Compound; Symmetry; System; Method; Result
CuGeTe4; C2/m; -; r²SCAN+rVV10; "permittivity at 633 nm (ε1) -25; permittivity at 633 nm (ε2) 12"
Sc3CoIn2; P4/mmm; neutral vacancy on the indium sublattice, 24-atom cell, chemical potentials of the pure elements; MACE-MPA-0 (machine-learned potential); formation energy 1.80 eV
NaLiGeBr4; Imma; -; r²SCAN+rVV10; "field gradient Vzz (Na) 0.33 ×10²¹ V/m²; field gradient's asymmetry (Na) 0.55; quadrupole coupling size (Na) 0.827 MHz; highest NQR line (Na) 0.434 MHz; field gradient Vzz (Li) 0.036 ×10²¹ V/m²; field gradient's asymmetry (Li) 0.88"
CaGe3Se4; Pm; -; DFT-r2SCAN; bulk modulus 37 GPa
La3InSe2; Immm; -; DFT-HSE06; calculated band gap 0.00 eV
Lu3BiO3; C2/m; -; GW (G0W0 from HSE06); calculated band gap 0.85 eV
Na2ZnSiTe4; I-4; at 2 GPa; DD-RSH-CAM; calculated band gap 1.96 eV
Rb3Cu2F6; I4/mmm; -; r²SCAN+U; formation energy -2.36 eV/atom
(131) Sc2Te3 surface; C2/m; top layer Sc2Te3, then Sc2Te3; r²SCAN+rVV10; surface energy 0.51 J/m2
CoO2; Pnma; -; DFT-r2SCAN; "mean linear thermal expansion at 300 K in the full quasi-harmonic approximation by r2SCAN 6.0 10⁻⁶/K; share of the positive part of the expansion at 300 K that modes with a negative Grüneisen parameter cancel, by r2SCAN 0.00 %; mismatch of the mean linear thermal expansion from 300 to 1000 K with 11 × 10⁻⁶/K by r2SCAN 2.9 10⁻⁶/K"
In3AlN2As2; Pm; lattice fixed to that of Ga3AlN2As2; LAK; calculated band gap 0.00 eV
La3Li2Sn2; Immm; -1.2% biaxial strain parallel to (001); DFT-r2SCAN; volume 29.3 Å³/atom